Simulation summary

BeP2 (space group C2/c), neutral Be vacancy, site 8f at 0.08 0.19 0.08, Be-rich
functional: r²SCAN
formation energy: 3.20 eV

Rb4IrO4 (space group C2/m), neutral interstitial O, 36-atom supercell, referenced to the pure elements
functional: r²SCAN+rVV10
formation energy: -0.44 eV

NbVB (space group I4/mmm), neutral missing Nb atom, 30-atom supercell, referenced to the pure elements
functional: PET-OMat-S (machine-learned potential)
formation energy: 5.35 eV

Ba3SrTi4O12 (space group I4mm), neutral missing O atom, Wyckoff position 8c at (0.25, 0.25, 0.48), O-rich limit
functional: r²SCAN
formation energy: 5.17 eV

Nb10C7 (space group C2/m), neutral missing C atom, 4g position, fractional coordinates 0, 0.4, 0, C-rich chemical potential
functional: r²SCAN
formation energy: 1.54 eV

Ru3PdAl4 (space group Pmmm), neutral missing Al atom (next to 6 Al, 2 Pd and 6 Ru), 32-atom supercell, referenced to the pure elements
functional: r²SCAN+D3(BJ)
formation energy: 4.64 eV

ScTe3, neutral missing Sc atom in a sheet, 32-atom cell, Sc-rich growth conditions
functional: r²SCAN
formation energy: 4.66 eV

PbCd2Se3 (space group C2/c), neutral F in an interstitial position, 36-atom supercell, referenced to the pure elements
functional: HSE
remark: doubtful: it includes the strain energy of another functional's geometry
formation energy: -1.42 eV

LaGa2 (space group P6/mmm), neutral missing La atom, La-rich
functional: r²SCAN
formation energy: 4.26 eV

TiMo5PtAl (space group Pmm2), neutral Pt-on-Ti antisite, 32-atom supercell, referenced to the pure elements
functional: GGA-PBEsol
formation energy: 0.26 eV

Hf5Fe2Au (space group I4/mcm), neutral Fe-on-Au antisite, 32-atom supercell, referenced to the pure elements
functional: PET-OMat-S (machine-learned potential)
formation energy: 1.35 eV

CsKMg2Sb2 (space group P4mm), neutral missing Cs atom, 24-atom supercell, referenced to the pure elements
functional: r²SCAN
formation energy: 2.12 eV

AcTe2S (space group Cmcm), neutral missing S atom, S-rich
functional: r²SCAN
formation energy: 4.40 eV

WMoS3Te (space group R3m), neutral Te vacancy, 54-atom cell, from the pure elements
functional: r²SCAN+D3(BJ)
formation energy: 1.19 eV

SrMnSbF (space group P4/nmm), neutral missing Sb atom, Sb-rich
functional: r²SCAN
formation energy: 2.99 eV

CeC3O6H3 (space group R3m), neutral missing C atom, 26-atom supercell, referenced to the pure elements
functional: OFR2
remark: doubtful: it includes the strain energy of another functional's geometry
formation energy: 1.13 eV